Computed values

tetragonal Zn2Cu4VTi in P4/mmm, #123 / r2SCAN / formation energy -0.07 eV per atom
orthorhombic MoW2Nb2Ta in Cmmm, #65 / MACE-MPA-0 (machine-learned potential) / formation energy -0.07 eV per atom
trigonal Cd2EuP2 in P-3m1, #164 / revPBE+D3 / formation energy -0.62 eV per atom
SrNi2Sn in P63/mmc / r2SCAN / formation energy -0.32 eV per atom
tetragonal Ir2Ru4Nb3Hf3 in P4/mmm, #123 / r2SCAN / formation energy -0.54 eV per atom
orthorhombic InCuPt2 in Pmmm, #47 / LAK / formation energy -0.42 eV per atom
triclinic ZnV4P6O24 in P-1, #2 / r²SCAN+U / formation energy -2.41 eV per atom
Tl-2212 (Cu2CaBa2Tl2O8) / r²SCAN+rVV10, corrected for spin-orbit coupling / formation energy -1.76 eV per atom